Task: estimate the PET-OMat-S (machine-learned potential) result for Ti3Ag [Pm-3n].
Answer: cell volume V 135.6 Å³ and number of formula units Z 2

Task: estimate the HSE12s result for Cu15Ir [#187].
Answer: cell volume V 196.9 Å³ and number of formula units Z 1

Q: What does MACE-MPA-0 (machine-learned potential) give for Ba2GeO6Zr [#123]?
A: The cell volume V (10 atoms) is 140.8 Å³.

Q: What does DFT-HSE06 give for Mg4O5Zn [#12]?
A: The cell volume V is 187.4 Å³ and the number of formula units Z is 2.

Q: What does PET-OMat-S (machine-learned potential) give for RhAs2 [P21/c]?
A: The cell volume V is 214.5 Å³, the number of atoms in the cell is 12 and the volume per atom is 17.88 Å³.

Q: What does revPBE give for CdMgO6Zn4 [#156]?
A: The cell volume V (Z = 1) is 160.7 Å³.

Q: What does DFT-PBE give for CaPt5 [#191]?
A: The cell volume V is 111.2 Å³, the number of formula units Z is 1 and the volume per atom is 18.53 Å³.

Q: What does rMS-RPBEl give for beta-molybdenum digermanide?
A: The cell volume V is 90.25 Å³, the number of formula units Z is 2 and the volume per atom is 15.04 Å³.

Task: estimate the DFT-PBEsol result for CsRbOsO4 [C2].
Answer: cell volume V (42 atoms) 1100 Å³

Task: estimate the LAK result for Sr-122 (SrFe2As2) [#139] (remark: doubtful).
Answer: cell volume V 185.4 Å³ and number of formula units Z 2

Q: What does DFT-PBEsol give for La4NiO8 [Cmmm]?
A: The cell volume V is 349.2 Å³, the number of atoms in the cell is 26 and the volume per atom is 13.43 Å³.

Q: What does PET-OMat-S (machine-learned potential) give for CSnZr2 MAX phase [#194]?
A: The cell volume V is 145.6 Å³, the number of formula units Z is 2 and the volume per atom is 18.20 Å³.

Task: estimate the SG4 result for PdZn3 [Cmcm].
Answer: cell volume V 221.3 Å³ and number of formula units Z 4

Task: estimate the MACE-MPA-0+D3(BJ) (machine-learned potential) result for Ca2ZrTiO6 [Pmm2].
Answer: cell volume V (10 atoms) 135.6 Å³

Task: estimate the BEEF-vdW result for BaMoO8SrW [#82].
Answer: cell volume V (24 atoms) 398.7 Å³

Q: What does DFT-r2SCAN give for Cu3S2Se2V [#35]?
A: The cell volume V is 328.8 Å³ and the number of formula units Z is 2.